Computed values

Q: What does HSE06 hybrid DFT give for HfO4Sn [Cmmm]?
A: The computed minimum direct band gap is 4.15 eV, the crystal density is 8.11 g/cc and the decomposition energy (negative if stable) is 23 meV atom⁻¹.